When RuSi (ruthenium monosilicide) in No. 62 is calculated with PBEsol, the lowest optical phonon at the zone centre (negative if imaginary) is 134.3 cm⁻¹, the mean linear thermal expansion coefficient at 300 K is 6.477 10⁻⁶/K, the mean Grüneisen parameter at 300 K is 1.673, the heat capacity at constant pressure at 300 K is 44.56 J/(mol K) and the entropy at 298.15 K is 46.12 J/(mol K).
We ran PET-OMAD-S (machine-learned potential) on Zr2Sn in I4/mmm and found that its lowest optical phonon at the zone centre (negative if imaginary) is 156.2 cm⁻¹, its mean linear thermal expansion coefficient at 300 K is 8.282 10⁻⁶/K, its thermal expansion coefficient across the c axis at 300 K is 7.924 10⁻⁶/K, its thermal expansion coefficient along the c axis at 300 K is 8.997 10⁻⁶/K, its mean Grüneisen parameter at 300 K is 1.390 and its heat capacity at constant pressure at 300 K is 72.45 J/(mol K).
When TiCu2Zn in No. 225 is calculated with PBEsol, the lowest optical phonon at the zone centre (negative if imaginary) is 153.9 cm⁻¹, the mean linear thermal expansion coefficient at 300 K is 12.82 10⁻⁶/K, the mean Grüneisen parameter at 300 K is 1.865, the heat capacity at constant pressure at 300 K is 96.84 J/(mol K) and the entropy at 298.15 K is 130.84 J/(mol K).
When RbLaSe2 in No. 166 is calculated with PET-OMAD-S (machine-learned potential), the lowest optical phonon at the zone centre (negative if imaginary) is 69.56 cm⁻¹, the mean linear thermal expansion coefficient at 300 K is 10.53 10⁻⁶/K, the mean Grüneisen parameter at 300 K is 0.870, the heat capacity at constant pressure at 300 K is 98.72 J/(mol K) and the entropy at 298.15 K is 186.08 J/(mol K).
When Mg2SnTe3 in No. 71 is calculated with PBEsol, the lowest optical phonon at the zone centre (negative if imaginary) is 53.55 cm⁻¹, the mean linear thermal expansion coefficient at 300 K is 21.89 10⁻⁶/K, the mean Grüneisen parameter at 300 K is 2.201, the heat capacity at constant pressure at 300 K is 151.98 J/(mol K) and the entropy at 298.15 K is 269.16 J/(mol K).
We ran PET-OMAD-S (machine-learned potential) on Ga2S2Te in No. 109 and found that its lowest optical phonon at the zone centre (negative if imaginary) is 48.99 cm⁻¹, its mean linear thermal expansion coefficient at 300 K is 15.98 10⁻⁶/K, its mean Grüneisen parameter at 300 K is 0.894, its heat capacity at constant pressure at 300 K is 115.70 J/(mol K) and its entropy at 298.15 K is 169.70 J/(mol K).
We ran PBEsol on Nb2W in I4/mmm and found that its lowest optical phonon at the zone centre (negative if imaginary) is 175.3 cm⁻¹, its mean linear thermal expansion coefficient at 300 K is 6.055 10⁻⁶/K, its mean Grüneisen parameter at 300 K is 1.692, its heat capacity at constant pressure at 300 K is 73.02 J/(mol K) and its entropy at 298.15 K is 97.35 J/(mol K).
When AuGaS2 in No. 166 is calculated with r2SCAN, the lowest optical phonon at the zone centre (negative if imaginary) is 72.25 cm⁻¹, the mean linear thermal expansion coefficient at 300 K is 8.203 10⁻⁶/K, the thermal expansion coefficient across the c axis at 300 K is 9.527 10⁻⁶/K, the thermal expansion coefficient along the c axis at 300 K is 5.555 10⁻⁶/K, the mean Grüneisen parameter at 300 K is 0.967 and the heat capacity at constant pressure at 300 K is 90.76 J/(mol K).